Simulation summary

With r2SCAN+U, we obtain for SrCaNiWO₆ (Pc, no. 7) a hole effective mass at 12° from the normal to the ab plane of 4.1 mₑ and a hole mass transverse to that direction of 7.0 mₑ.
Calculations on Cm(SO₄)F (Pnma, no. 62) with r²SCAN yield a per-atom curium 6d orbital population (occupied states) of 1.0, a center of gravity of occupied Cm 6d states relative to the valence band edge E_v of -4.19 eV, a per-atom curium 5f orbital population (occupied states) of 7.1, a center of gravity of occupied Cm 5f states relative to the valence band edge E_v of -0.35 eV, an occupation n_3p per S atom of 1.2 and an occupied S 3p band center relative to the valence band maximum of -6.61 eV.
With r²SCAN, we obtain for Sc2Pt4GeSi (Amm2) a ΔH_f of -1.13 eV/atom.
With r2SCAN+rVV10, we obtain for Fr2RbCmCl6 (Fm-3m) a francium electric field gradient (V_zz) of 0.00 ×10²¹ V/m², a rubidium electric field gradient (V_zz) of 0.00 ×10²¹ V/m², an electric field gradient V_zz at Cm of 0.00 ×10²¹ V/m², a chlorine electric field gradient (V_zz) of 1.43 ×10²¹ V/m², an electric field gradient asymmetry η at the chlorine nucleus of 0.00 and an absolute value of eQV_zz/h at the chlorine nucleus of 2.83 MHz.